Crystal  Symmetry  Case  Functional  Adsorption energy of H in the RPA [eV]
FeGe2  I4/mcm  (110) surface, sites: 1  RPA, on RPBE's structures  0.06